First-principles data

r2SCAN predicts that SmPdAs [P63mc] (remark: 4f moments left out) has a net spin moment of 0.00 Bohr magnetons per atom.
PBEsol predicts that In2O3 [P3_121, No. 152] ((11-20) in-plane biaxial strain of -1%) has an electron effective mass m* of 0.13 m_0. In experiments on unstrained In2O3 (Ia-3), the electron mass is 0.3 m_e (density-of-states).
HSE06 predicts that ordered Mg0.75Zn0.25O [I4/mmm, No. 139] has a mean atomic volume of 9.4 Å³/atom.
r2SCAN gives Al2Pt2Lu [P4/nmm, No. 129] a theoretical density of 11.59 g/cc, an E_hull (compound itself excluded from the hull) of 57 meV per atom, an E_coh per atom of 5.73 eV per atom and a density of states at the Fermi energy of 0.50 per eV per atom.